1. nickel iridium telluride Ni2IrTe6 (space group C2/m): r2SCAN+rVV10 reflectance at 450 nm 51 %, reflectance at 550 nm 58 %, reflectance at 633 nm 60 %, reflectance at 650 nm 60 %
2. gallium hafnium sulfide GaHf4S8 (space group R-3m): r²SCAN reflectance at 450 nm 34 %, reflectance at 550 nm 26 %, reflectance at 633 nm 23 %, reflectance at 650 nm 23 %
3. Y-Ni-Cu compound Y6Ni2Cu (space group Immm): r²SCAN reflectance at 450 nm 52 %, reflectance at 550 nm 56 %, reflectance at 633 nm 57 %, reflectance at 650 nm 57 %
4. calcium titanium tantalum nitride Ca4TiTa3N8 (space group R-3m): r²SCAN reflectance at 450 nm 28 %, reflectance at 550 nm 21 %, reflectance at 633 nm 19 %, reflectance at 650 nm 17 %
5. DyRu2Si2 (space group I4/mmm): r²SCAN reflectance at 450 nm 38 %, reflectance at 550 nm 46 %, reflectance at 633 nm 47 %, reflectance at 650 nm 46 %
6. ScNi5Si2 (space group Immm): r²SCAN reflectance at 450 nm 49 %, reflectance at 550 nm 57 %, reflectance at 633 nm 63 %, reflectance at 650 nm 63 %
7. LaIrCd (space group Cmcm): r²SCAN reflectance at 450 nm 55 %, reflectance at 550 nm 52 %, reflectance at 633 nm 54 %, reflectance at 650 nm 54 %
8. Pd-Zn compound Pd3Zn7 (space group C2/m): r²SCAN reflectance at 450 nm 47 %, reflectance at 550 nm 57 %, reflectance at 633 nm 78 %, reflectance at 650 nm 81 %
9. titanium aluminum germanide Ti4AlGe7 (space group I-4m2): r²SCAN reflectance at 450 nm 53 %, reflectance at 550 nm 55 %, reflectance at 633 nm 54 %, reflectance at 650 nm 54 %
10. TiNbMn (space group I4mm): r²SCAN reflectance at 450 nm 63 %, reflectance at 550 nm 64 %, reflectance at 633 nm 61 %, reflectance at 650 nm 60 %
11. BaCu4SbAs2 (space group P4/mmm): r²SCAN reflectance at 450 nm 27 %, reflectance at 550 nm 35 %, reflectance at 633 nm 44 %, reflectance at 650 nm 46 %
12. Pd-Pt-In compound Pd12PtIn3 (space group P4/mmm): r²SCAN reflectance at 450 nm 61 %, reflectance at 550 nm 61 %, reflectance at 633 nm 62 %, reflectance at 650 nm 64 %
13. Mn-Ru-Ir compound Mn2RuIr (space group P4/mmm): r²SCAN reflectance at 450 nm 68 %, reflectance at 550 nm 65 %, reflectance at 633 nm 62 %, reflectance at 650 nm 62 %
14. WMo3Te2Se4S2 (space group P3m1): r2SCAN+rVV10 reflectance at 450 nm 46 %, reflectance at 550 nm 44 %, reflectance at 633 nm 42 %, reflectance at 650 nm 42 %
15. Y2Ag5Zn12 (space group R-3m): r²SCAN reflectance at 450 nm 55 %, reflectance at 550 nm 55 %, reflectance at 633 nm 64 %, reflectance at 650 nm 67 %
16. La3Ni2Si4 (space group C2/m): r²SCAN reflectance at 450 nm 44 %, reflectance at 550 nm 49 %, reflectance at 633 nm 48 %, reflectance at 650 nm 48 %
17. CuMgIn2Te4 (space group I-42m): r2SCAN+rVV10 reflectance at 450 nm 28 %, reflectance at 550 nm 28 %, reflectance at 633 nm 28 %, reflectance at 650 nm 28 %
18. Heusler TmCu2In: r²SCAN reflectance at 450 nm 41 %, reflectance at 550 nm 54 %, reflectance at 633 nm 50 %, reflectance at 650 nm 51 %
19. yttrium palladium arsenide YPd5As (space group P4/mmm): r²SCAN reflectance at 450 nm 50 %, reflectance at 550 nm 62 %, reflectance at 633 nm 61 %, reflectance at 650 nm 60 %
20. Y3NiPt2Zn3 (space group P-62m): r²SCAN reflectance at 450 nm 53 %, reflectance at 550 nm 57 %, reflectance at 633 nm 48 %, reflectance at 650 nm 49 %
21. La-Mg-Zn compound LaMg4Zn8 (space group I4/mmm): r²SCAN reflectance at 450 nm 74 %, reflectance at 550 nm 76 %, reflectance at 633 nm 74 %, reflectance at 650 nm 74 %
22. Ta-Mo compound Ta4Mo3 (space group I4/mmm): r²SCAN reflectance at 450 nm 52 %, reflectance at 550 nm 55 %, reflectance at 633 nm 54 %, reflectance at 650 nm 54 %
23. Mg2PtZn (space group Pmmn): r²SCAN reflectance at 450 nm 69 %, reflectance at 550 nm 79 %, reflectance at 633 nm 77 %, reflectance at 650 nm 77 %
24. palladium selenide PdSe2 (space group R-3m): r2SCAN+rVV10 reflectance at 450 nm 57 %, reflectance at 550 nm 55 %, reflectance at 633 nm 53 %, reflectance at 650 nm 53 %